DFT results

[AFQMC on cohesion (against r²SCAN)] double perovskite Ba2MgMoO6: AFQMC correction to the cohesive energy = -0.02 eV/atom